Simulation summary

Calculations on Co4CrSbO8 (space group C2/m) with r2SCAN meta-GGA (remark: another spin order may be lower) yield a magnetic moment per formula unit of 3.00 μB.
With DFT (PBEsol), we obtain for Y3Mg2Al (space group P-3m1) a magnetic moment per formula unit of 0.00 μB.